{"compound": "Cu1 In1 Zn1 Zr1", "space_group": "F-43m", "method": "rSCAN", "unit cell volume [Å³]": 271.9, "number of formula units Z": 4, "volume per atom [Å³]": 16.99}
{"compound": "Br2 Cl1 Tl3", "space_group": "P-3m1", "method": "SCAN+rVV10", "unit cell volume (Z = 1) [Å³]": 207.3}
{"compound": "Nb1 Se2", "space_group": "C2/m", "method": "r2SCAN+rVV10", "unit cell volume [Å³]": 396.0, "number of formula units Z": 6}
{"compound": "Al2 Co3 Ge1 O8", "space_group": "Imm2", "method": "DFT (PBEsol)", "cell volume V (28 atoms) [Å³]": 268.1}
{"compound": "Al2 Hf1 Mg1 O6", "space_group": "P4/mmm", "method": "r2SCAN+rVV10", "cell volume V (Z = 1) [Å³]": 93.86}
{"compound": "Hf1 O6 Si1 Sr2", "space_group": "Fm-3m", "method": "r2SCAN+D3(BJ)-ATM", "volume of the conventional unit cell (40 atoms) [Å³]": 460.8}
{"compound": "Bi2 Hf1 V3", "space_group": "Cmcm", "method": "DFT (PBEsol)", "unit cell volume [Å³]": 473.4, "number of formula units Z": 4}
{"compound": "Cu3 Hg2 Ir1", "space_group": "R-3m", "method": "HISS", "volume of the conventional unit cell (hexagonal axes) [Å³]": 276.0, "number of atoms in the cell": 18, "volume per atom [Å³]": 15.33}
{"compound": "cubic perovskite KTaO3", "method": "r2SCAN+rVV10", "unit cell volume [Å³]": 63.41, "number of formula units Z": 1}
{"compound": "Ge1 O6 Pb2 Ti1", "space_group": "P4mm", "method": "r2SCANh", "conventional cell volume [Å³]": 129.7, "number of formula units Z": 1, "volume per atom [Å³]": 12.97}
{"compound": "wurtzite AlP", "method": "GFN1-xTB (tight binding)", "cell volume (4 atoms) [Å³]": 86.08, "volume per atom [Å³]": 21.52}
{"compound": "Bi1 O3 Ti1", "space_group": "R3m", "method": "PET-OMat-S (machine-learned potential)", "cell volume V (hexagonal axes) [Å³]": 194.3, "number of formula units Z": 3}